Computed values

tetragonal NaAg$_{2}$SbS$_{4}$ in I-42m by r2SCAN+rVV10 -> electrons per atom (filled shells, Ag 4d) 9.8, band centre from the valence band top (filled shells, Ag 4d) -2.99 eV, electrons per atom (filled shells, Sb 5s) 1.4, band centre from the valence band top (filled shells, Sb 5s) -11.02 eV, electrons per atom (filled shells, Sb 5p) 2.5, electrons per atom (filled shells, S 3p) 4.8
triclinic Pb$_{4}$Cu(SO$_{4}$)$_{2}$(OH)$_{6}$ in P-1 by r2SCAN+U -> electrons per atom (filled shells, H 1s) 0.3, band centre from the valence band top (filled shells, H 1s) -5.82 eV, electrons per atom (filled shells, S 3p) 1.2, band centre from the valence band top (filled shells, S 3p) -6.24 eV, electrons per atom (filled shells, O 2p) 4.9, band centre from the valence band top (filled shells, O 2p) -3.04 eV